| crystal | space group | theory | result |
|---|---|---|---|
| C2PSiV4 | P-6m2, No. 187 | r²SCAN | ε2 at 0.5 eV excluding the intraband (Drude) term 34; ε2 at 0.75 eV excluding the intraband (Drude) term 24; ε2 at 1 eV excluding the intraband (Drude) term 25; ε2 at 1.25 eV excluding the intraband (Drude) term 38; ε2 at 1.5 eV excluding the intraband (Drude) term 33; ε2 at 2 eV excluding the intraband (Drude) term 19 |
| Ru3Sc2W | P-3m1, No. 164 | r²SCAN | ε2 at 0.5 eV excluding the intraband (Drude) term 28; ε2 at 0.75 eV excluding the intraband (Drude) term 37; ε2 at 1 eV excluding the intraband (Drude) term 27; ε2 at 1.25 eV excluding the intraband (Drude) term 27; ε2 at 1.5 eV excluding the intraband (Drude) term 31; ε2 at 2 eV excluding the intraband (Drude) term 32 |
| AuPd6Ti2 | C2/m, No. 12 | r²SCAN | ε2 at 0.5 eV excluding the intraband (Drude) term 57; ε2 at 0.75 eV excluding the intraband (Drude) term 39; ε2 at 1 eV excluding the intraband (Drude) term 36; ε2 at 1.25 eV excluding the intraband (Drude) term 34; ε2 at 1.5 eV excluding the intraband (Drude) term 37; ε2 at 2 eV excluding the intraband (Drude) term 34 |
| FSr | Fddd, No. 70 | r²SCAN | ε2 at 3 eV excluding the intraband (Drude) term 0.64; ε2 at 5 eV excluding the intraband (Drude) term 1.1 |
| CaPdAu5 | I-4m2 | r²SCAN | ε2 at 3 eV excluding the intraband (Drude) term 9.0; ε2 at 5 eV excluding the intraband (Drude) term 5.2 |
| Sb2YbZn2 | P-3m1, No. 164 | r2SCAN+rVV10 | ε2 at 0.5 eV excluding the intraband (Drude) term 13; ε2 at 0.75 eV excluding the intraband (Drude) term 9.0; ε2 at 1 eV excluding the intraband (Drude) term 8.5; ε2 at 1.25 eV excluding the intraband (Drude) term 5.4; ε2 at 1.5 eV excluding the intraband (Drude) term 4.6; ε2 at 2 eV excluding the intraband (Drude) term 7.2 |
| Ca2GeN2 | Cmce, No. 64 | r²SCAN | ε2 at 0.5 eV excluding the intraband (Drude) term 21; ε2 at 0.75 eV excluding the intraband (Drude) term 6.8; ε2 at 1 eV excluding the intraband (Drude) term 2.7; ε2 at 1.25 eV excluding the intraband (Drude) term 1.0; ε2 at 1.5 eV excluding the intraband (Drude) term 0.74; ε2 at 2 eV excluding the intraband (Drude) term 1.6 |
| Ga3Mg2 | P4/mbm, No. 127 | r²SCAN | ε2 at 3 eV excluding the intraband (Drude) term 9.4; ε2 at 5 eV excluding the intraband (Drude) term 3.3 |
| Al2Cu2MgPd2Zr | P-4m2, No. 115 | r²SCAN | ε2 at 0.5 eV excluding the intraband (Drude) term 74; ε2 at 0.75 eV excluding the intraband (Drude) term 44; ε2 at 1 eV excluding the intraband (Drude) term 24; ε2 at 1.25 eV excluding the intraband (Drude) term 28; ε2 at 1.5 eV excluding the intraband (Drude) term 19; ε2 at 2 eV excluding the intraband (Drude) term 14 |
| Nb8Sn2Ge | C2/m | r²SCAN | ε2 at 0.5 eV excluding the intraband (Drude) term 62; ε2 at 0.75 eV excluding the intraband (Drude) term 54; ε2 at 1 eV excluding the intraband (Drude) term 43; ε2 at 1.25 eV excluding the intraband (Drude) term 35; ε2 at 1.5 eV excluding the intraband (Drude) term 32; ε2 at 2 eV excluding the intraband (Drude) term 28 |
| LaPt2As2 | P4/nmm | r²SCAN | ε2 at 3 eV excluding the intraband (Drude) term 12; ε2 at 5 eV excluding the intraband (Drude) term 8.6 |
| HfIrPd2 | P4/mmm, No. 123 | r²SCAN | ε2 at 3 eV excluding the intraband (Drude) term 33; ε2 at 5 eV excluding the intraband (Drude) term 11 |
| GaHf2Pd9 | P4/mmm, No. 123 | r²SCAN | ε2 at 0.5 eV excluding the intraband (Drude) term 32; ε2 at 0.75 eV excluding the intraband (Drude) term 20; ε2 at 1 eV excluding the intraband (Drude) term 17; ε2 at 1.25 eV excluding the intraband (Drude) term 15; ε2 at 1.5 eV excluding the intraband (Drude) term 21; ε2 at 2 eV excluding the intraband (Drude) term 36 |
| CaMgZn | P2_1/c, No. 14 | r²SCAN | ε2 at 3 eV excluding the intraband (Drude) term 4.2; ε2 at 5 eV excluding the intraband (Drude) term 3.6 |
| AgGe2MgSr | I-4m2, No. 119 | r²SCAN | ε2 at 3 eV excluding the intraband (Drude) term 10; ε2 at 5 eV excluding the intraband (Drude) term 8.5 |
| Ag4Mg4Zn3 | I4/mmm, No. 139 | r²SCAN | ε2 at 0.5 eV excluding the intraband (Drude) term 95; ε2 at 0.75 eV excluding the intraband (Drude) term 39; ε2 at 1 eV excluding the intraband (Drude) term 27; ε2 at 1.25 eV excluding the intraband (Drude) term 24; ε2 at 1.5 eV excluding the intraband (Drude) term 16; ε2 at 2 eV excluding the intraband (Drude) term 20 |
| TiMnRhPt | F-43m | r²SCAN | ε2 at 3 eV excluding the intraband (Drude) term 20; ε2 at 5 eV excluding the intraband (Drude) term 10 |
| InNi4 | I4/m, No. 87 | r²SCAN | ε2 at 0.5 eV excluding the intraband (Drude) term 58; ε2 at 0.75 eV excluding the intraband (Drude) term 51; ε2 at 1 eV excluding the intraband (Drude) term 44; ε2 at 1.25 eV excluding the intraband (Drude) term 31; ε2 at 1.5 eV excluding the intraband (Drude) term 24; ε2 at 2 eV excluding the intraband (Drude) term 17 |
| Au2RhY | I-4m2, No. 119 | r²SCAN | ε2 at 3 eV excluding the intraband (Drude) term 15; ε2 at 5 eV excluding the intraband (Drude) term 10 |
| MoPd4Cu | Pmmm | r²SCAN | ε2 at 0.5 eV excluding the intraband (Drude) term 58; ε2 at 0.75 eV excluding the intraband (Drude) term 52; ε2 at 1 eV excluding the intraband (Drude) term 66; ε2 at 1.25 eV excluding the intraband (Drude) term 51; ε2 at 1.5 eV excluding the intraband (Drude) term 43; ε2 at 2 eV excluding the intraband (Drude) term 37 |
| Ca2Ga10Pd | I4/mmm, No. 139 | r²SCAN | ε2 at 3 eV excluding the intraband (Drude) term 20; ε2 at 5 eV excluding the intraband (Drude) term 5.5 |
| AsNbRh | Pnma, No. 62 | r²SCAN | ε2 at 3 eV excluding the intraband (Drude) term 20; ε2 at 5 eV excluding the intraband (Drude) term 9.8 |
| AgAu3Ba2 | Fmmm, No. 69 | r²SCAN | ε2 at 3 eV excluding the intraband (Drude) term 5.0; ε2 at 5 eV excluding the intraband (Drude) term 4.9 |
| Ga4MgY | Immm, No. 71 | r²SCAN | ε2 at 3 eV excluding the intraband (Drude) term 23; ε2 at 5 eV excluding the intraband (Drude) term 5.9 |
| Hf3Mo8Sc | R3m, No. 160 | r²SCAN | ε2 at 3 eV excluding the intraband (Drude) term 22; ε2 at 5 eV excluding the intraband (Drude) term 11 |
| AlPd5Sn | P4/mmm, No. 123 | r²SCAN | ε2 at 3 eV excluding the intraband (Drude) term 9.4; ε2 at 5 eV excluding the intraband (Drude) term 5.1 |
| Ir6Mg5Sn | Cmmm, No. 65 | r²SCAN | ε2 at 0.5 eV excluding the intraband (Drude) term 38; ε2 at 0.75 eV excluding the intraband (Drude) term 10; ε2 at 1 eV excluding the intraband (Drude) term 4.8; ε2 at 1.25 eV excluding the intraband (Drude) term 4.2; ε2 at 1.5 eV excluding the intraband (Drude) term 5.8; ε2 at 2 eV excluding the intraband (Drude) term 13 |
| AuGaPd2 | P4/mmm, No. 123 | r²SCAN | ε2 at 0.5 eV excluding the intraband (Drude) term 37; ε2 at 0.75 eV excluding the intraband (Drude) term 29; ε2 at 1 eV excluding the intraband (Drude) term 36; ε2 at 1.25 eV excluding the intraband (Drude) term 60; ε2 at 1.5 eV excluding the intraband (Drude) term 54; ε2 at 2 eV excluding the intraband (Drude) term 29 |
| In4As3Te | I-42m | r2SCAN+rVV10 | ε2 at 3 eV excluding the intraband (Drude) term 9.6; ε2 at 5 eV excluding the intraband (Drude) term 7.9 |
| Ca3Ni2Sn3 | C2/m, No. 12 | r²SCAN | ε2 at 3 eV excluding the intraband (Drude) term 9.7; ε2 at 5 eV excluding the intraband (Drude) term 5.5 |
| AgIn2Ti | P4/mmm, No. 123 | r²SCAN | ε2 at 0.5 eV excluding the intraband (Drude) term 50; ε2 at 0.75 eV excluding the intraband (Drude) term 29; ε2 at 1 eV excluding the intraband (Drude) term 25; ε2 at 1.25 eV excluding the intraband (Drude) term 25; ε2 at 1.5 eV excluding the intraband (Drude) term 22; ε2 at 2 eV excluding the intraband (Drude) term 24 |
| Bi4Mg4Pd5 | R3m, No. 160 | r²SCAN | ε2 at 0.5 eV excluding the intraband (Drude) term 61; ε2 at 0.75 eV excluding the intraband (Drude) term 22; ε2 at 1 eV excluding the intraband (Drude) term 13; ε2 at 1.25 eV excluding the intraband (Drude) term 13; ε2 at 1.5 eV excluding the intraband (Drude) term 9.6; ε2 at 2 eV excluding the intraband (Drude) term 8.3 |